- Ba2ZnF6 in I4/mmm, free carriers (electrons): HSE06+SOC absolute Seebeck coefficient S(T = 900 K) at doping level N = 1e+18 cm⁻³ -565 μV K⁻¹, absolute Seebeck coefficient S(T = 900 K) at doping level N = 1e+19 cm⁻³ -368 μV K⁻¹, absolute Seebeck coefficient S(T = 900 K) at doping level N = 1e+20 cm⁻³ -181 μV K⁻¹
- BiGa2O2(AsO4) in C2/c, electrons: r2SCAN+SOC absolute Seebeck coefficient S(T = 900 K) at doping level N = 1e+18 cm⁻³ -577 μV K⁻¹, absolute Seebeck coefficient S(T = 900 K) at doping level N = 1e+19 cm⁻³ -380 μV K⁻¹, absolute Seebeck coefficient S(T = 900 K) at doping level N = 1e+20 cm⁻³ -192 μV K⁻¹, absolute Seebeck coefficient S(T = 900 K) at doping level N = 1e+21 cm⁻³ -52 μV K⁻¹
- Na2PdF4 in P2_1/c, hole transport: r2SCAN+SOC absolute Seebeck coefficient S(T = 900 K) at doping level N = 1e+18 cm⁻³ 802 μV K⁻¹, absolute Seebeck coefficient S(T = 900 K) at doping level N = 1e+19 cm⁻³ 605 μV K⁻¹, absolute Seebeck coefficient S(T = 900 K) at doping level N = 1e+20 cm⁻³ 406 μV K⁻¹, absolute Seebeck coefficient S(T = 900 K) at doping level N = 1e+21 cm⁻³ 203 μV K⁻¹
- Pr2Ti2O5S2 in I4/mmm, free carriers (electrons): DFT-HSE06 absolute Seebeck coefficient S(T = 900 K) at doping level N = 1e+18 cm⁻³ -667 μV K⁻¹, absolute Seebeck coefficient S(T = 900 K) at doping level N = 1e+19 cm⁻³ -469 μV K⁻¹, absolute Seebeck coefficient S(T = 900 K) at doping level N = 1e+20 cm⁻³ -271 μV K⁻¹, absolute Seebeck coefficient S(T = 900 K) at doping level N = 1e+21 cm⁻³ -91 μV K⁻¹
- CuC4ONH7Cl in C2/m, free carriers (electrons): r2SCAN+SOC absolute Seebeck coefficient S(T = 900 K) at doping level N = 1e+18 cm⁻³ -768 μV K⁻¹, absolute Seebeck coefficient S(T = 900 K) at doping level N = 1e+19 cm⁻³ -569 μV K⁻¹, absolute Seebeck coefficient S(T = 900 K) at doping level N = 1e+20 cm⁻³ -371 μV K⁻¹, absolute Seebeck coefficient S(T = 900 K) at doping level N = 1e+21 cm⁻³ -170 μV K⁻¹
- CuInZrS3 in Cmcm, holes: r2SCAN+SOC (remark: The undoped crystal's own electrons and holes change the coefficient by 10 μV/K or more up to 10¹⁸ per cm³ at 600 K and up to 10¹⁹ at 900 K, and the second set's often at heavier doping and lower temperature too. Those values hang on the gap, and on giving electrons and holes the same relaxation time. r2SCAN usually makes a gap too narrow. HSE06 gives these bands a gap of 1.14 eV) absolute Seebeck coefficient S(T = 900 K) at doping level N = 1e+18 cm⁻³ 117 μV K⁻¹, absolute Seebeck coefficient S(T = 900 K) at doping level N = 1e+19 cm⁻³ 393 μV K⁻¹, absolute Seebeck coefficient S(T = 900 K) at doping level N = 1e+20 cm⁻³ 263 μV K⁻¹, absolute Seebeck coefficient S(T = 900 K) at doping level N = 1e+21 cm⁻³ 113 μV K⁻¹
- Ga2AlTe3 in C2/m, hole transport: HSE06+SOC absolute Seebeck coefficient S(T = 900 K) at doping level N = 1e+18 cm⁻³ 629 μV K⁻¹, absolute Seebeck coefficient S(T = 900 K) at doping level N = 1e+19 cm⁻³ 431 μV K⁻¹, absolute Seebeck coefficient S(T = 900 K) at doping level N = 1e+20 cm⁻³ 237 μV K⁻¹, absolute Seebeck coefficient S(T = 900 K) at doping level N = 1e+21 cm⁻³ 82 μV K⁻¹
- Sr3La4O9 in Cc, hole transport: HSE06+SOC absolute Seebeck coefficient S(T = 900 K) at doping level N = 1e+18 cm⁻³ 823 μV K⁻¹, absolute Seebeck coefficient S(T = 900 K) at doping level N = 1e+19 cm⁻³ 625 μV K⁻¹, absolute Seebeck coefficient S(T = 900 K) at doping level N = 1e+20 cm⁻³ 427 μV K⁻¹, absolute Seebeck coefficient S(T = 900 K) at doping level N = 1e+21 cm⁻³ 232 μV K⁻¹
- potassium nonahydridorhenate(VII) (K2ReH9) in P-62m, hole transport: HSE06+SOC (remark: The holes are so heavy that they may hop rather than move in bands, which the calculation assumes) absolute Seebeck coefficient S(T = 900 K) at doping level N = 1e+18 cm⁻³ 797 μV K⁻¹, absolute Seebeck coefficient S(T = 900 K) at doping level N = 1e+19 cm⁻³ 598 μV K⁻¹, absolute Seebeck coefficient S(T = 900 K) at doping level N = 1e+20 cm⁻³ 400 μV K⁻¹, absolute Seebeck coefficient S(T = 900 K) at doping level N = 1e+21 cm⁻³ 202 μV K⁻¹
- magnesium selenite (MgSeO3) in Pnma, hole transport: HSE06+SOC absolute Seebeck coefficient S(T = 900 K) at doping level N = 1e+18 cm⁻³ 788 μV K⁻¹, absolute Seebeck coefficient S(T = 900 K) at doping level N = 1e+19 cm⁻³ 589 μV K⁻¹, absolute Seebeck coefficient S(T = 900 K) at doping level N = 1e+20 cm⁻³ 391 μV K⁻¹, absolute Seebeck coefficient S(T = 900 K) at doping level N = 1e+21 cm⁻³ 197 μV K⁻¹
- Y6NiBr10 in P-1, holes: r2SCAN+SOC (remark: The undoped crystal's own electrons and holes change the coefficient by 10 μV/K or more up to 10¹⁹ per cm³ at 600 K and up to 10²⁰ at 900 K, and the second set's often at heavier doping and lower temperature too. Those values, of which some even have their sign reversed, hang on the gap, and on giving electrons and holes the same relaxation time. r2SCAN usually makes a gap too narrow. HSE06 gives these bands a gap of 0.86 eV) absolute Seebeck coefficient S(T = 900 K) at doping level N = 1e+18 cm⁻³ -247 μV K⁻¹, absolute Seebeck coefficient S(T = 900 K) at doping level N = 1e+19 cm⁻³ -124 μV K⁻¹, absolute Seebeck coefficient S(T = 900 K) at doping level N = 1e+20 cm⁻³ 284 μV K⁻¹, absolute Seebeck coefficient S(T = 900 K) at doping level N = 1e+21 cm⁻³ 138 μV K⁻¹
- LaBiOS2 in P4/nmm, hole transport: HSE06+SOC absolute Seebeck coefficient S(T = 900 K) at doping level N = 1e+18 cm⁻³ 16 μV K⁻¹, absolute Seebeck coefficient S(T = 900 K) at doping level N = 1e+19 cm⁻³ 361 μV K⁻¹, absolute Seebeck coefficient S(T = 900 K) at doping level N = 1e+20 cm⁻³ 215 μV K⁻¹, absolute Seebeck coefficient S(T = 900 K) at doping level N = 1e+21 cm⁻³ 78 μV K⁻¹
- cristobalite-type phosphorus oxynitride in I2_12_12_1, free carriers (electrons): HSE06+SOC absolute Seebeck coefficient S(T = 900 K) at doping level N = 1e+18 cm⁻³ -696 μV K⁻¹, absolute Seebeck coefficient S(T = 900 K) at doping level N = 1e+19 cm⁻³ -499 μV K⁻¹, absolute Seebeck coefficient S(T = 900 K) at doping level N = 1e+20 cm⁻³ -306 μV K⁻¹, absolute Seebeck coefficient S(T = 900 K) at doping level N = 1e+21 cm⁻³ -139 μV K⁻¹
- SrSi6N8 in Imm2, hole transport: r2SCAN+SOC absolute Seebeck coefficient S(T = 900 K) at doping level N = 1e+18 cm⁻³ 791 μV K⁻¹, absolute Seebeck coefficient S(T = 900 K) at doping level N = 1e+19 cm⁻³ 593 μV K⁻¹, absolute Seebeck coefficient S(T = 900 K) at doping level N = 1e+20 cm⁻³ 394 μV K⁻¹, absolute Seebeck coefficient S(T = 900 K) at doping level N = 1e+21 cm⁻³ 196 μV K⁻¹
- RbF·H2O in Pnma, free carriers (electrons): HSE06+SOC absolute Seebeck coefficient S(T = 900 K) at doping level N = 1e+18 cm⁻³ -548 μV K⁻¹, absolute Seebeck coefficient S(T = 900 K) at doping level N = 1e+19 cm⁻³ -352 μV K⁻¹, absolute Seebeck coefficient S(T = 900 K) at doping level N = 1e+20 cm⁻³ -167 μV K⁻¹
- defect chalcopyrite cadmium indium telluride, free carriers (electrons): r2SCAN+SOC absolute Seebeck coefficient S(T = 900 K) at doping level N = 1e+18 cm⁻³ -472 μV K⁻¹, absolute Seebeck coefficient S(T = 900 K) at doping level N = 1e+19 cm⁻³ -293 μV K⁻¹, absolute Seebeck coefficient S(T = 900 K) at doping level N = 1e+20 cm⁻³ -186 μV K⁻¹, absolute Seebeck coefficient S(T = 900 K) at doping level N = 1e+21 cm⁻³ -111 μV K⁻¹
- bismuth octaborate (Bi2B8O15) in P-1, hole transport: r2SCAN+SOC absolute Seebeck coefficient S(T = 900 K) at doping level N = 1e+18 cm⁻³ 674 μV K⁻¹, absolute Seebeck coefficient S(T = 900 K) at doping level N = 1e+19 cm⁻³ 475 μV K⁻¹, absolute Seebeck coefficient S(T = 900 K) at doping level N = 1e+20 cm⁻³ 279 μV K⁻¹, absolute Seebeck coefficient S(T = 900 K) at doping level N = 1e+21 cm⁻³ 110 μV K⁻¹
- GaAl2As3 in Cc, free carriers (electrons): HSE06+SOC absolute Seebeck coefficient S(T = 900 K) at doping level N = 1e+18 cm⁻³ -635 μV K⁻¹, absolute Seebeck coefficient S(T = 900 K) at doping level N = 1e+19 cm⁻³ -438 μV K⁻¹, absolute Seebeck coefficient S(T = 900 K) at doping level N = 1e+20 cm⁻³ -249 μV K⁻¹, absolute Seebeck coefficient S(T = 900 K) at doping level N = 1e+21 cm⁻³ -114 μV K⁻¹
- In2TeSe in P-6m2, hole transport: HSE06+SOC absolute Seebeck coefficient S(T = 900 K) at doping level N = 1e+18 cm⁻³ 276 μV K⁻¹, absolute Seebeck coefficient S(T = 900 K) at doping level N = 1e+19 cm⁻³ 327 μV K⁻¹, absolute Seebeck coefficient S(T = 900 K) at doping level N = 1e+20 cm⁻³ 152 μV K⁻¹
- WMoS4 in P-6m2, electrons: r2SCAN+SOC (remark: The undoped crystal's own electrons and holes change the coefficient by 10 μV/K or more up to 10¹⁸ per cm³ at 900 K, and the second set's often at heavier doping and lower temperature too. Those values hang on the gap, and on giving electrons and holes the same relaxation time. r2SCAN usually makes a gap too narrow. HSE06 gives these bands a gap of 1.34 eV) absolute Seebeck coefficient S(T = 900 K) at doping level N = 1e+18 cm⁻³ -571 μV K⁻¹, absolute Seebeck coefficient S(T = 900 K) at doping level N = 1e+19 cm⁻³ -540 μV K⁻¹, absolute Seebeck coefficient S(T = 900 K) at doping level N = 1e+20 cm⁻³ -346 μV K⁻¹, absolute Seebeck coefficient S(T = 900 K) at doping level N = 1e+21 cm⁻³ -161 μV K⁻¹
- Ca3Al3SbSi2O14 in P321, hole transport: HSE06+SOC (remark: The holes are so heavy that they may hop rather than move in bands, which the calculation assumes) absolute Seebeck coefficient S(T = 900 K) at doping level N = 1e+18 cm⁻³ 868 μV K⁻¹, absolute Seebeck coefficient S(T = 900 K) at doping level N = 1e+19 cm⁻³ 670 μV K⁻¹, absolute Seebeck coefficient S(T = 900 K) at doping level N = 1e+20 cm⁻³ 472 μV K⁻¹, absolute Seebeck coefficient S(T = 900 K) at doping level N = 1e+21 cm⁻³ 274 μV K⁻¹
- Cs2H6TeO6Cl2 in P2_1/c, free carriers (electrons): HSE06+SOC absolute Seebeck coefficient S(T = 900 K) at doping level N = 1e+18 cm⁻³ -602 μV K⁻¹, absolute Seebeck coefficient S(T = 900 K) at doping level N = 1e+19 cm⁻³ -404 μV K⁻¹, absolute Seebeck coefficient S(T = 900 K) at doping level N = 1e+20 cm⁻³ -213 μV K⁻¹, absolute Seebeck coefficient S(T = 900 K) at doping level N = 1e+21 cm⁻³ -48 μV K⁻¹
- Hg2ZnTe3 in Cc, hole transport: r2SCAN+SOC (remark: The undoped crystal's own electrons and holes change the coefficient by 10 μV/K or more up to 10¹⁹ per cm³ at 300 K, up to 10¹⁹ at 600 K and up to 10²⁰ at 900 K, and the second set's often at heavier doping and lower temperature too. Those values, of which some even have their sign reversed, hang on the gap, and on giving electrons and holes the same relaxation time. r2SCAN usually makes a gap too narrow. HSE06 gives these bands a gap of 0.38 eV) absolute Seebeck coefficient S(T = 900 K) at doping level N = 1e+18 cm⁻³ -55 μV K⁻¹, absolute Seebeck coefficient S(T = 900 K) at doping level N = 1e+19 cm⁻³ 57 μV K⁻¹, absolute Seebeck coefficient S(T = 900 K) at doping level N = 1e+20 cm⁻³ 196 μV K⁻¹, absolute Seebeck coefficient S(T = 900 K) at doping level N = 1e+21 cm⁻³ 78 μV K⁻¹
- Cd3ZnO4 in Cmmm, free carriers (electrons): HSE06+SOC absolute Seebeck coefficient S(T = 900 K) at doping level N = 1e+18 cm⁻³ -402 μV K⁻¹, absolute Seebeck coefficient S(T = 900 K) at doping level N = 1e+19 cm⁻³ -228 μV K⁻¹, absolute Seebeck coefficient S(T = 900 K) at doping level N = 1e+20 cm⁻³ -80 μV K⁻¹